[r²SCAN] Ca2C2I (#2): states at Fermi level with spin-orbit coupling = 0.24 per eV per atom
[r²SCAN] Hf2CuSb3 (P-4m2): states at Fermi level with spin-orbit coupling = 0.55 per eV per atom
[r²SCAN] Pt3Zn10 (#8): states at Fermi level with spin-orbit coupling = 0.24 per eV per atom, cohesive energy with spin-orbit coupling = 2.71 eV/atom
[r²SCAN] La2NiAu2 (#12): states at Fermi level with spin-orbit coupling = 0.56 per eV per atom
[r²SCAN] WNi12Sn3 (#123): states at Fermi level with spin-orbit coupling = 0.64 per eV per atom
[r²SCAN] La2PdAu2 (#12): states at Fermi level with spin-orbit coupling = 0.55 per eV per atom
[r²SCAN] Ca2Ir3PdSn4 (#115): states at Fermi level with spin-orbit coupling = 0.64 per eV per atom
[r²SCAN] Hf2TiN (#71): states at Fermi level with spin-orbit coupling = 0.45 per eV per atom, cohesive energy with spin-orbit coupling = 6.39 eV/atom